With r2SCAN+SOC, we obtain for Cu2HgPbTe4 (space group I-42m) a unit cell volume of 496.7 Å³ and a number of atoms in the cell of 16.